- orthorhombic Mo₂Nb₃CN₄ (space group No. 38): RPBE cell volume 216.3 Å³, number of atoms in the cell 20
- rock salt ScN: PET-MAD-S 1.6 (machine-learned potential) cell volume 89.81 Å³, number of formula units Z 4, volume per atom 11.23 Å³
- orthorhombic Sn₂GeSi (space group No. 42): PET-OMat-S (machine-learned potential) cell volume 372.9 Å³, number of formula units Z 4, volume per atom 23.30 Å³
- tetragonal PbSnCu₅ (space group No. 123): GGA-PBEsol cell volume (Z = 1) 110.7 Å³, volume per atom 15.81 Å³
- Pb5ZnS4Se2 (space group C2/m): SevenNet-l3i5 (machine-learned potential) cell volume (Z = 2) 651.5 Å³
- simple cubic Sn: GGA-PBE cell volume (1 atom) 29.47 Å³
- hexagonal BiCa₃I₃ (space group No. 194): r²SCAN+rVV10 cell volume (Z = 2) 535.1 Å³
- MoW3O12 (space group P1): HISS cell volume (16 atoms) 216.3 Å³